Computed values

At the Boltzmann equation in PET-MAD, on a structure that the potential relaxed and DFT didn't level, SrBi2O6 (P-31m) (temperature: 300, grain: 50) shows a share of the lattice thermal conductivity that is tunnelling between modes at 300 K by the Boltzmann equation in a learned potential of 2.67 %, a share of the heat-carrying phonons' scattering that is by four-phonon collisions at 300 K by the Boltzmann equation in a learned potential of 5.6 %, a free path beyond which half of the heat is carried at 300 K by the Boltzmann equation in a learned potential of 37.0 nm, a lattice thermal conductivity along a at 300 K by the Boltzmann equation in a learned potential of 7.22 W/(m K), a lattice thermal conductivity along b at 300 K by the Boltzmann equation in a learned potential of 7.22 W/(m K) and a lattice thermal conductivity along c at 300 K by the Boltzmann equation in a learned potential of 3.65 W/(m K).
At the Boltzmann equation in PET-MAD, on a structure that the potential relaxed and DFT didn't level, triberyllium dinitride (P63/mmc) (temperature: 300) shows a share of the lattice thermal conductivity that is tunnelling between modes at 300 K by the Boltzmann equation in a learned potential of 5.00 %, a share of the heat-carrying phonons' scattering that is by four-phonon collisions at 300 K by the Boltzmann equation in a learned potential of 6.0 %, a free path beyond which half of the heat is carried at 300 K by the Boltzmann equation in a learned potential of 14.0 nm, a lattice thermal conductivity along a at 300 K by the Boltzmann equation in a learned potential of 19.28 W/(m K), a lattice thermal conductivity along b at 300 K by the Boltzmann equation in a learned potential of 19.28 W/(m K) and a lattice thermal conductivity along c at 300 K by the Boltzmann equation in a learned potential of 20.46 W/(m K).
According to Boltzmann equation in PET-MAD, on a structure that the potential relaxed and DFT didn't, CsKAl2O4 (P-1) (temperature: 300) has a share of the lattice thermal conductivity that is tunnelling between modes at 300 K by the Boltzmann equation in a learned potential of 30.11 %, a share of the heat-carrying phonons' scattering that is by four-phonon collisions at 300 K by the Boltzmann equation in a learned potential of 12.1 %, a free path beyond which half of the heat is carried at 300 K by the Boltzmann equation in a learned potential of 2.5 nm, a lattice thermal conductivity along a at 300 K by the Boltzmann equation in a learned potential of 2.81 W/(m K), a lattice thermal conductivity along b at 300 K by the Boltzmann equation in a learned potential of 0.88 W/(m K) and a lattice thermal conductivity along c at 300 K by the Boltzmann equation in a learned potential of 2.56 W/(m K).
At the Boltzmann equation in PET-MAD, on a structure that the potential relaxed and DFT didn't level, beryllium telluride (F-43m) (temperature: 300) shows a share of the lattice thermal conductivity that is tunnelling between modes at 300 K by the Boltzmann equation in a learned potential of 0.00 %, a share of the heat-carrying phonons' scattering that is by four-phonon collisions at 300 K by the Boltzmann equation in a learned potential of 14.0 %, a free path beyond which half of the heat is carried at 300 K by the Boltzmann equation in a learned potential of 169.2 nm, a lattice thermal conductivity along a at 300 K by the Boltzmann equation in a learned potential of 74.89 W/(m K), a lattice thermal conductivity along b at 300 K by the Boltzmann equation in a learned potential of 74.89 W/(m K) and a lattice thermal conductivity along c at 300 K by the Boltzmann equation in a learned potential of 74.89 W/(m K).
According to Boltzmann equation in PET-MAD, on a structure that the potential relaxed and DFT didn't, MgW6O12 (R-3) (temperature: 300) has a share of the lattice thermal conductivity that is tunnelling between modes at 300 K by the Boltzmann equation in a learned potential of 2.63 %, a share of the heat-carrying phonons' scattering that is by four-phonon collisions at 300 K by the Boltzmann equation in a learned potential of 1.9 %, a free path beyond which half of the heat is carried at 300 K by the Boltzmann equation in a learned potential of 153.6 nm, a lattice thermal conductivity along a at 300 K by the Boltzmann equation in a learned potential of 15.79 W/(m K), a lattice thermal conductivity along b at 300 K by the Boltzmann equation in a learned potential of 15.79 W/(m K) and a lattice thermal conductivity along c at 300 K by the Boltzmann equation in a learned potential of 14.94 W/(m K).
According to Boltzmann equation in PET-MAD, on a structure that the potential relaxed and DFT didn't, ZnBeSe2 (R3m) (temperature: 300) has a share of the lattice thermal conductivity that is tunnelling between modes at 300 K by the Boltzmann equation in a learned potential of 0.29 %, a share of the heat-carrying phonons' scattering that is by four-phonon collisions at 300 K by the Boltzmann equation in a learned potential of 9.7 %, a free path beyond which half of the heat is carried at 300 K by the Boltzmann equation in a learned potential of 117.8 nm, a lattice thermal conductivity along a at 300 K by the Boltzmann equation in a learned potential of 26.33 W/(m K), a lattice thermal conductivity along b at 300 K by the Boltzmann equation in a learned potential of 26.33 W/(m K) and a lattice thermal conductivity along c at 300 K by the Boltzmann equation in a learned potential of 20.47 W/(m K).